DFT results

AM05 gives MnPd2Pb (Fm-3m, #225) a cell volume V of 264.1 Å³ and a number of formula units Z of 4.